When VRhIr6 [P4/mmm] is calculated with r²SCAN, the G is 216 GPa, the Young's modulus is 538 GPa, the Poisson coefficient is 0.24, the crystallographic density D_x is 19.5 g/cc, the B is 350 GPa and the universal anisotropy factor A_U is 0.26.
We ran r²SCAN on O1 Sb2 Sr2 Zn2 [P63/mmc] and found that its G is 34.6 GPa, its Young's modulus is 85.7 GPa, its Poisson coefficient is 0.24, its crystallographic density D_x is 5.55 g/cc, its B is 54.1 GPa and its universal anisotropy factor A_U is 0.09.
When O1 V2 [P42/mnm] is calculated with r²SCAN, the G is 112 GPa and the Young's modulus is 274 GPa.
When Ge2 P4 Sr3 [P21/c] is calculated with r²SCAN+rVV10, the G is 38 GPa and the Young's modulus is 92 GPa.